Simulation summary

r²SCAN gives La₂Pt₃Zn (space group Fmmm) a states at the Fermi level of 0.58 per eV per atom.

r²SCAN gives Sc2RuAl (space group P4/mmm) a states at the Fermi level of 0.38 per eV per atom.

r²SCAN gives Nd₃NiGa₁₀ (space group Pmmm) a states at the Fermi level of 0.24 per eV per atom.

r²SCAN gives CaAuAl (space group P4/nmm) a states at the Fermi level of 0.48 per eV per atom.

r²SCAN gives TaRu₃Ga₂ (space group P4/mmm) a states at the Fermi level of 0.29 per eV per atom.

r2SCAN+rVV10 predicts that Sn2SbSe (space group P4mm) has a states at the Fermi level of 0.25 per eV per atom.

r²SCAN predicts that Ti₆Cr₇ (space group R3̄m) has a states at the Fermi level of 0.83 per eV per atom.

r²SCAN predicts that MnPd₃Cu₄ (space group I4/mmm) has a states at the Fermi level of 0.42 per eV per atom.

r²SCAN predicts that Hf₂Zn₃Al (space group P6₃/mmc) has a states at the Fermi level of 0.50 per eV per atom.

r²SCAN predicts that Sc₃MgO (space group Pmmm) has a states at the Fermi level of 0.64 per eV per atom.

r²SCAN predicts that YNi₂Ge (space group P6₃/mmc) has a states at the Fermi level of 0.58 per eV per atom.

r2SCAN+rVV10 predicts that Sr₂GeSbTe₅ (space group Cmc2₁) has a states at the Fermi level of 0.18 per eV per atom.

r²SCAN predicts that Ru3AlGe2 (space group Cmmm) has a states at the Fermi level of 0.26 per eV per atom.

r²SCAN gives Ti3Fe2Ni (space group P4/mmm) a states at the Fermi level of 0.62 per eV per atom.

r²SCAN gives CrB-type YGe a states at the Fermi level of 0.44 per eV per atom.

r2SCAN+U predicts that Cu₃GeF₈ (space group C222) has a states at the Fermi level of 0.45 per eV per atom.

r²SCAN predicts that CoGa5 (space group I4/mcm) has a states at the Fermi level of 0.28 per eV per atom.

r²SCAN gives Mn3Ni2Si (space group Fd-3m) a states at the Fermi level of 0.53 per eV per atom.

r²SCAN gives Sc₃InSn₂ (space group C2/c) a states at the Fermi level of 0.76 per eV per atom.

r2SCAN+rVV10 gives Rb₂PaUTe₄ (space group P2/m) a states at the Fermi level of 0.29 per eV per atom.

r²SCAN predicts that WNi₉Sn₂ (space group P4/mmm) has a states at the Fermi level of 0.91 per eV per atom.

r²SCAN predicts that Li₂Sr₃In (space group P3̄m1) has a states at the Fermi level of 0.72 per eV per atom.

r2SCAN+rVV10 predicts that AuSn₃P (space group P2₁/m) has a states at the Fermi level of 0.29 per eV per atom.

r²SCAN gives Mo₃MnB₃ (space group Cmcm) a states at the Fermi level of 0.41 per eV per atom.

r²SCAN gives BaCeCuS₄ (space group P2₁/m) a states at the Fermi level of 0.19 per eV per atom.

r²SCAN predicts that Fe₅RuIr₆ (space group Immm) has a states at the Fermi level of 0.65 per eV per atom.

r²SCAN gives Ca₃Ag₈Bi (space group R3m) a states at the Fermi level of 0.45 per eV per atom.

r2SCAN+rVV10 predicts that Sr₂CaYTe₄ (space group P2/m) has a states at the Fermi level of 0.29 per eV per atom.

r²SCAN predicts that BaAuAl₃ (space group I4mm) has a states at the Fermi level of 0.44 per eV per atom.

r²SCAN predicts that TiNbFe2 (space group P4/mmm) has a states at the Fermi level of 0.84 per eV per atom.

r²SCAN gives Bi₂PdIrO₈ (space group P2/m) a states at the Fermi level of 0.25 per eV per atom.

r2SCAN+U predicts that Ba4NiFe3O12 (space group R-3m) has a states at the Fermi level of 0.13 per eV per atom.